First-principles data

Tl2ZnGeTe4 in I-42m; r²SCAN+rVV10; net moment per formula unit: 0.00 μB
Bi2NiS5 in P-1; r²SCAN+rVV10; total magnetic moment: 0.00 μB/formula unit
IrTe2 in P-3m1; r²SCAN+D4; magnetic moment per formula unit: 0.00 μB
Co6GeSi in P-3m1; r²SCAN; total magnetic moment per formula unit: 8.35 μB
Ni4CuAl3 in Cmmm; r²SCAN; magnetic moment: 0.00 μB/formula unit
La3TiAl2O9 in P4/mmm; PBEsol (remark: another spin order may be lower); total spin moment per formula unit: 0.75 μB
TaNb4C4 in C2/m; r²SCAN; magnetic moment: 0.00 μB/formula unit
In2BiAs in P-4m2; r²SCAN+rVV10; total spin moment: 0.00 μB/formula unit
Ti9N in P-3m1; r²SCAN; net moment per formula unit: 0.00 μB
MnFePd3Ni3 in Amm2; PBEsol (remark: another spin order may be lower); magnetic moment per formula unit: 9.55 μB
GeSe3S in P31; r²SCAN+rVV10; net magnetic moment: 0.00 μB per formula unit
Lu2Se2ClF in Cmcm; rev-vdW-DF2; total magnetic moment: 0.00 μB/formula unit
TcAuZn2 in P4/mmm; r²SCAN (remark: the magnetic order is undecided); total spin moment per formula unit: 0.00 μB
CeFe5Rh10 in I4/mmm; r²SCAN; magnetic moment: 0.00 μB per formula unit
delafossite AgAlO2 in R-3m; r²SCAN+rVV10; net magnetic moment: 0.00 μB/formula unit
MoGe3P5 in P-3m1; r²SCAN+rVV10; total spin moment: 0.00 μB/formula unit